Computed values

With MACE-MPA-0 (machine-learned potential), we obtain for the Nb-V-Rh compound NbV2Rh3 (space group P4/mmm, #123) a unit-cell volume of 86.92 Å³ and a number of formula units Z of 1.

With r2SCAN+U, we obtain for Fe3Pu(BO3)4 (space group C2) a unit-cell volume of 407.6 Å³, a number of formula units Z of 2 and a volume per atom of 10.19 Å³.

With PET-OMat-S (machine-learned potential), we obtain for Hf3Pt2Au (space group P4/mmm) a unit-cell volume of 112.9 Å³ and a number of atoms in the cell of 6.

With r2SCAN+rVV10, we obtain for potassium indium bromide (KInBr2) (space group P4/mmm, #123) a unit-cell volume of 139.9 Å³, a number of atoms in the cell of 4 and a volume per atom of 34.97 Å³.

Calculations on Ti4IrCu3 (space group P4/mmm) with MACE-MPA-0 (machine-learned potential) yield a unit-cell volume (Z = 1) of 117.1 Å³.

With DFT-r2SCAN, we obtain for CeFe2GeC (space group Cmcm, #63) a unit-cell volume (20 atoms) of 297.2 Å³.

With r2SCAN+rVV10, we obtain for Sm3TiSb5 (space group P63/mcm) a unit-cell volume of 464.2 Å³, a number of formula units Z of 2 and a volume per atom of 25.79 Å³.

With DFT-r2SCAN, we obtain for BaY2SnSe6 (space group Pmn21) a unit-cell volume (Z = 2) of 538.0 Å³.

Calculations on BeMnTe2 (space group I-42d) with DFT-r2SCAN yield a unit-cell volume (Z = 4) of 427.5 Å³.

Calculations on Mg4SSe2Te (space group I-42m, #121) with DFT-PBE yield a unit-cell volume of 440.5 Å³ and a number of formula units Z of 2.

With DFT-r2SCAN, we obtain for europium(III) oxide (space group R-3c, #167) a unit-cell volume (hexagonal axes, 30 atoms) of 465.6 Å³.

With DFT-PBEsol, we obtain for SbGaAl2N4 (space group P-42m, #111) a unit-cell volume (8 atoms) of 99.94 Å³ and a volume per atom of 12.49 Å³.

Calculations on scandium iron tin carbide (ScFe5Sn2C2) (space group I4/mmm, #139) with PET-OMat-S (machine-learned potential) (remark: not the ground state) yield a unit-cell volume (Z = 2) of 250.7 Å³.

With PET-OMat-S (machine-learned potential), we obtain for gadolinium yttrium germanide (GdYGe2) (space group Amm2, #38) a unit-cell volume (Z = 2) of 187.7 Å³.

With r2SCAN+rVV10, we obtain for La2SiN2S2 (space group P-1, #2) a unit-cell volume of 552.7 Å³ and a number of atoms in the cell of 28.

With DFT (LDA), we obtain for magnesium sulfide (space group F-43m, #216) a unit-cell volume (Z = 4) of 179.5 Å³.

With DFT-r2SCAN, we obtain for Ta2Si (space group I4/mcm) a unit-cell volume of 192.1 Å³ and a number of formula units Z of 4.

With r2SCAN+rVV10, we obtain for barium rhodium boride (BaRh2B2) (space group I4/mmm, #139) a unit-cell volume (Z = 2) of 172.6 Å³.

With r2SCAN+rVV10, we obtain for Cs3SbSe4 (space group R3c, #161) a unit-cell volume (hexagonal axes, 48 atoms) of 1907 Å³.

Calculations on lead cadmium selenide (PbCd4Se5) (space group Imm2, #44) with DFT-PBEsol yield a unit-cell volume of 599.5 Å³ and a number of atoms in the cell of 20.

Calculations on cesium indium arsenide (Cs3In2As3) (space group C2/m, #12) with r2SCAN+rVV10 yield a unit-cell volume (Z = 4) of 1192 Å³.

With DFT-r2SCAN, we obtain for W3FeS4 (space group P-1) a unit-cell volume of 272.8 Å³ and a number of atoms in the cell of 16.

With SevenNet-l3i5 (machine-learned potential), we obtain for Ge2Sb2Se2Te3 (space group Cm, #8) a unit-cell volume (18 atoms) of 538.7 Å³ and a volume per atom of 29.93 Å³.

With PET-OMat-S (machine-learned potential), we obtain for the Fe-Rh-Pt compound Fe2Rh2Pt5 (space group Fmmm, #69) a unit-cell volume of 526.0 Å³ and a number of atoms in the cell of 36.